Calculated properties

We ran r2SCAN on Ti4CuSnN2 (P-6m2) and found that its energy above hull (E_hull) is 96 meV per atom, its atomization energy per atom is 5.50 eV per atom, its density of states at the Fermi level is 0.35 per eV per atom, its γ_bare is 6.72 mJ/(mol K²), its ρ is 6.28 g/cm3 and its heat of formation with spin-orbit effects included is -1.069 eV per atom.
When orthorhombic Mn3Co5 intermetallic (Pmm2, No. 25) (biaxially strained by +4.5% in the (001) plane) is calculated with PBEsol+DMFT, the γ is 62.320 mJ/(mol K²).
When hexagonal Rh3In intermetallic (P6_3/mmc, No. 194) is calculated with r2SCAN, the energy above hull (E_hull) is 56 meV per atom, the atomization energy per atom is 4.88 eV per atom, the density of states at the Fermi level is 0.62 per eV per atom, the γ_bare is 5.80 mJ/(mol K²) and the ρ is 11.64 g/cm3.
When Ta2CrMn2Co (C2/m) is calculated with PBEsol+DMFT, the γ is 23.130 mJ/(mol K²).